Simulation summary

C20H12N2O8 [No. 2] was studied in r2SCAN+rVV10, where its computed band gap equals 1.03 eV.